DFT results

Fe2 Ga1 Ti1 (P4/mmm, #123)
functional: rVV10
net magnetic moment μ: 0.21 μB per atom

Fe3 La2 Sn5 (P-1, #2)
functional: DFT-r2SCAN
abs(P(E_F)): 18 %